Simulation summary

## RhPtAl (I4mm)
DFT-r2SCAN results
unit-cell volume: 84.12 Å³
number of atoms in the cell: 6
volume per atom: 14.02 Å³

## B3PAsSb (Cm)
DFT-r2SCAN results
unit-cell volume: 171.6 Å³
number of formula units Z: 2

## tetragonal CaPt<sub>2</sub>Ge<sub>2</sub> (#129)
DFT-r2SCAN results
unit-cell volume (Z = 2): 187.8 Å³
volume per atom: 18.78 Å³

## Na3LiZn2Ge2Se8 (P1)
DFT-r2SCAN results
unit-cell volume: 422.7 Å³
number of formula units Z: 1
volume per atom: 26.42 Å³

## orthorhombic NdPtAl (#62)
DFT-r2SCAN results
unit-cell volume: 251.0 Å³
number of atoms in the cell: 12

## Pt3NiGeSi3 (Pm)
PW91 results
unit-cell volume (Z = 1): 121.8 Å³
volume per atom: 15.23 Å³

## cubic BaPbTi<sub>2</sub>O<sub>6</sub> (#225)
DFT-PBEsol results
unit-cell volume (40 atoms): 494.3 Å³

## orthorhombic GeSi<sub>4</sub>C (#44)
DFT (LDA) results
unit-cell volume (Z = 2): 199.7 Å³

## cubic LiCaCoH<sub>6</sub> (#216)
DFT-r2SCAN results
unit-cell volume (36 atoms): 307.4 Å³

## triclinic HfNb<sub>3</sub>In<sub>2</sub> (#1)
SevenNet-l3i5 (machine-learned potential) results
unit-cell volume: 241.3 Å³
number of formula units Z: 2
volume per atom: 20.11 Å³

## stannite-type Cu<sub>2</sub>HgSiTe<sub>4</sub>
DFT-PBEsol results
unit-cell volume (Z = 2): 436.8 Å³

## triclinic C<sub>16</sub>H<sub>16</sub>N<sub>2</sub>OS (#2)
r2SCAN+rVV10 results
unit-cell volume (Z = 2): 679.0 Å³

## full-Heusler Ni<sub>2</sub>MnSn
RPBE results
unit-cell volume: 229.4 Å³
number of formula units Z: 4

## monoclinic Sn<sub>2</sub>OBr<sub>2</sub> (#12)
rVV10 results
unit-cell volume: 610.5 Å³
number of atoms in the cell: 20
volume per atom: 30.53 Å³

## CuAl (Pm)
DFT-PBEsol results
unit-cell volume: 105.7 Å³
number of formula units Z: 4
volume per atom: 13.21 Å³

## 1T-TaSe2 (P-3m1)
DFT (LDA) results
unit-cell volume: 60.98 Å³
number of formula units Z: 1